Formula; Space group; Functional; Result
SrMgPt2Si2; P-3m1, no. 164; hybrid DFT (HSE06); lowest zone-center optical phonon frequency (negative if imaginary) 74.66 1/cm
B1 ZnSe; -; r2SCAN+SOC; N(E) within ~0.4 eV of EF 0.310 states/eV per atom